Simulation summary

## MgNi2Sn (space group Fm-3m)
PET-OMAD-S (machine-learned potential) results
longitudinal wave velocity of the polycrystalline aggregate: 4.931 km s⁻¹
transverse sound velocity v_t of the polycrystalline aggregate: 2.535 km s⁻¹
Debye temperature from elastic constants: 349.5 K

## Cd3PbF8 (space group Pm-3m, #221)
GGA-PBEsol results
longitudinal wave velocity of the polycrystalline aggregate: 4.437 km s⁻¹
transverse sound velocity v_t of the polycrystalline aggregate: 1.967 km s⁻¹
Debye temperature from elastic constants: 274.3 K

## ScTi2B6 (space group R-3m)
GGA-PBEsol results
longitudinal wave velocity of the polycrystalline aggregate: 11.59 km s⁻¹
transverse sound velocity v_t of the polycrystalline aggregate: 7.654 km s⁻¹
Debye temperature from elastic constants: 1207 K

## ordered Cs0.25K0.75H (space group Pm-3m, #221)
GGA-PBEsol results
longitudinal wave velocity of the polycrystalline aggregate: 3.484 km s⁻¹
transverse sound velocity v_t of the polycrystalline aggregate: 2.111 km s⁻¹
Debye temperature from elastic constants: 238.0 K

## IrRh3Al4 (space group Im-3m)
GGA-PBEsol results
longitudinal wave velocity of the polycrystalline aggregate: 6.130 km s⁻¹
transverse sound velocity v_t of the polycrystalline aggregate: 3.291 km s⁻¹
Debye temperature from elastic constants: 463.0 K

## In3Al3P3SbAs2 (space group Pm, #6)
GGA-PBE results
longitudinal wave velocity of the polycrystalline aggregate: 4.887 km s⁻¹
transverse sound velocity v_t of the polycrystalline aggregate: 2.753 km s⁻¹
Debye temperature from elastic constants: 308.8 K

## half-Heusler HfPtGe, under biaxial strain of +2% in the (110) plane
GGA-PBEsol results
longitudinal wave velocity of the polycrystalline aggregate: 4.265 km s⁻¹
transverse sound velocity v_t of the polycrystalline aggregate: 2.214 km s⁻¹
Debye temperature from elastic constants: 274.3 K

## CaO
PET-MAD-S 1.6 (machine-learned potential) results
longitudinal wave velocity of the polycrystalline aggregate: 7.931 km s⁻¹
transverse sound velocity v_t of the polycrystalline aggregate: 4.808 km s⁻¹
Debye temperature from elastic constants: 659.4 K
measured: longitudinal speed of sound = 8.155 km/s (rock salt, 298 K, Hill average of single-crystal constants, ultrasonic pulse), transverse speed of sound = 4.88 km/s (rock salt, polycrystal), Debye temperature = 673 K (rock salt, 298 K, from elastic constants, Hill average, pulse ultrasonics)